Computed values

Task: estimate the r²SCAN+rVV10 result for HfSiO4(101) (I41/amd) on Cu2WS4(001) (I-42m).
Answer: work of separation (WoS) 0.43 J m-2, minimum distance across the interface d_min 2.84 Å and interface dipole potential step ΔV 0.37 eV